[r2SCAN with HSE06 band edges] PdSO4 [C2/c], interstitial Pd: unpaired electrons (charge +1) = 1